Computed values

DFT-r2SCAN predicts that Au2ScAsSe4 in I-4 has a harmonic average of the effective mass of holes over crystal directions of 0.652 m_0. DFT-r2SCAN gives RbSbSeTe in R3m (remark: doubtful) a harmonic average of the effective mass of holes over crystal directions of 0.790 m_0. SCAN gives ordered Hg₀.₅Zn₀.₅Se in Pmc2₁ a harmonic average of the effective mass of holes over crystal directions of 0.105 m_0. DFT-r2SCAN predicts that RbKMg₂BiSb in Amm2 (remark: doubtful) has a harmonic average of the effective mass of holes over crystal directions of 0.494 m_0. DFT-r2SCAN gives SrZnO₂ in R3̄m a harmonic average of the effective mass of holes over crystal directions of 1.381 m_0. r2SCAN+D3(BJ) gives As₄SO₇ in P1̄ (under 3 GPa pressure) (remark: doubtful) a harmonic average of the effective mass of holes over crystal directions of 1.145 m_0. r2SCAN+D3(BJ) predicts that ordered SrCaMgSb₁.₅As₀.₅ in Cm has a harmonic average of the effective mass of holes over crystal directions of 0.362 m_0. DFT-r2SCAN gives BaPbHf₂O₆ in Fm3̄m (remark: doubtful) a harmonic average of the effective mass of holes over crystal directions of 1.559 m_0.